Computed values

Na4Pd3O8 (R-3m) by DFT-r2SCAN → energy above hull 46 meV/atom, cohesive energy 3.68 eV/atom, density 4.86 g/cm³
Mg3MoO6 (R3) by DFT-r2SCAN (remark: signs depend on the cell's orientation) → Pockels coefficient (r33) 6.38 pm/V, Pockels coefficient (r13) 3.64 pm/V, Pockels coefficient (r51) 2.76 pm/V, Pockels coefficient (r41) -0.79 pm/V, Pockels coefficient (r22) -0.57 pm/V, Pockels coefficient (r11) -0.28 pm/V
Re7Co3 (P21) by DFT-r2SCAN → shear modulus 120 GPa, Young's modulus 321 GPa
triclinic C26H18Br2Cl2CuN4O6S2 (P-1) by r²SCAN+rVV10 → electron mass (along [110]) 3.7 m_e